Computed values

With r2SCAN, we obtain for Rb2RhF6 (P-3m1, trigonal) a mn* parallel to the (001) plane of 20 mₑ.
With r2SCAN, we obtain for Sc5Si2Te (I4/mcm) a formation energy of -0.84 eV per atom.